Compound  Symmetry  Case  Method  Remark  Result
Na2ZnAlF7  Imma  electrons  HSE06 + SOC  -  thermopower S with 1e+18 carriers/cm³ at 300 K -416 μV/K; thermopower S with 1e+19 carriers/cm³ at 300 K -224 μV/K; thermopower S with 1e+20 carriers/cm³ at 300 K -74 μV/K
Ba2ZrS4  I4/mmm  electrons  r²SCAN + SOC  The undoped crystal's own electrons and holes change the coefficient by 10 μV/K or more up to 10¹⁸ per cm³ at 900 K, and the second set's often at heavier doping and lower temperature too. Those values hang on the gap, and on giving electrons and holes the same relaxation time. r2SCAN usually makes a gap too narrow. HSE06 gives these bands a gap of 1.35 eV  thermopower S with 1e+18 carriers/cm³ at 300 K -452 μV/K; thermopower S with 1e+19 carriers/cm³ at 300 K -254 μV/K; thermopower S with 1e+20 carriers/cm³ at 300 K -71 μV/K
Zr6O11  Pmm2  electrons  r²SCAN + SOC  The undoped crystal's own electrons and holes change the coefficient by 10 μV/K or more up to 10¹⁸ per cm³ at 600 K and up to 10¹⁹ at 900 K, and the second set's often at heavier doping and lower temperature too. Those values hang on the gap, and on giving electrons and holes the same relaxation time. r2SCAN usually makes a gap too narrow. HSE06 gives these bands a gap of 1.15 eV  thermopower S with 1e+18 carriers/cm³ at 300 K -596 μV/K; thermopower S with 1e+19 carriers/cm³ at 300 K -398 μV/K; thermopower S with 1e+20 carriers/cm³ at 300 K -204 μV/K; thermopower S with 1e+21 carriers/cm³ at 300 K -43 μV/K
Sr(ClO4)2·4H2O  #2  electron transport  r²SCAN + SOC  -  thermopower S with 1e+18 carriers/cm³ at 300 K -420 μV/K; thermopower S with 1e+19 carriers/cm³ at 300 K -228 μV/K; thermopower S with 1e+20 carriers/cm³ at 300 K -76 μV/K
Sr2CrO5  C2/m  holes  r²SCAN + SOC  The undoped crystal's own electrons and holes change the coefficient by 10 μV/K or more up to 10¹⁹ per cm³ at 900 K, and the second set's often at heavier doping and lower temperature too. Those values hang on the gap, and on giving electrons and holes the same relaxation time. r2SCAN usually makes a gap too narrow. HSE06 gives these bands a gap of 2.13 eV  thermopower S with 1e+18 carriers/cm³ at 300 K 701 μV/K; thermopower S with 1e+19 carriers/cm³ at 300 K 503 μV/K; thermopower S with 1e+20 carriers/cm³ at 300 K 306 μV/K; thermopower S with 1e+21 carriers/cm³ at 300 K 111 μV/K
TlBSe3  #9  p-type transport  r²SCAN + SOC  The undoped crystal's own electrons and holes change the coefficient by 10 μV/K or more up to 10¹⁸ per cm³ at 900 K, and the second set's often at heavier doping and lower temperature too. Those values hang on the gap, and on giving electrons and holes the same relaxation time. r2SCAN usually makes a gap too narrow. HSE06 gives these bands a gap of 1.56 eV  thermopower S with 1e+18 carriers/cm³ at 300 K 537 μV/K; thermopower S with 1e+19 carriers/cm³ at 300 K 340 μV/K; thermopower S with 1e+20 carriers/cm³ at 300 K 155 μV/K; thermopower S with 1e+21 carriers/cm³ at 300 K 40 μV/K
Ba5Si8O21  #15  electron transport  HSE  -  thermopower S with 1e+18 carriers/cm³ at 300 K -395 μV/K; thermopower S with 1e+19 carriers/cm³ at 300 K -205 μV/K; thermopower S with 1e+20 carriers/cm³ at 300 K -62 μV/K
SrV2O6  #62  p-type transport  r²SCAN + SOC  The holes are so heavy that they may hop rather than move in bands, which the calculation assumes  thermopower S with 1e+18 carriers/cm³ at 300 K 771 μV/K; thermopower S with 1e+19 carriers/cm³ at 300 K 572 μV/K; thermopower S with 1e+20 carriers/cm³ at 300 K 375 μV/K; thermopower S with 1e+21 carriers/cm³ at 300 K 188 μV/K
Sr2BiSbO6  C2/m  electrons  HSE06 + SOC  -  thermopower S with 1e+18 carriers/cm³ at 300 K -424 μV/K; thermopower S with 1e+19 carriers/cm³ at 300 K -237 μV/K; thermopower S with 1e+20 carriers/cm³ at 300 K -101 μV/K; thermopower S with 1e+21 carriers/cm³ at 300 K -48 μV/K
CdSiAsP  Cc  holes  r²SCAN + SOC  -  thermopower S with 1e+18 carriers/cm³ at 300 K 376 μV/K; thermopower S with 1e+19 carriers/cm³ at 300 K 201 μV/K; thermopower S with 1e+20 carriers/cm³ at 300 K 108 μV/K; thermopower S with 1e+21 carriers/cm³ at 300 K 76 μV/K
Rb2CO3  P21/c  electrons  r²SCAN + SOC  -  thermopower S with 1e+18 carriers/cm³ at 300 K -421 μV/K; thermopower S with 1e+19 carriers/cm³ at 300 K -229 μV/K; thermopower S with 1e+20 carriers/cm³ at 300 K -76 μV/K
Sb4Se3  #166  electron transport  HSE06 + SOC  -  thermopower S with 1e+18 carriers/cm³ at 300 K 30 μV/K; thermopower S with 1e+19 carriers/cm³ at 300 K -130 μV/K; thermopower S with 1e+20 carriers/cm³ at 300 K -103 μV/K; thermopower S with 1e+21 carriers/cm³ at 300 K -24 μV/K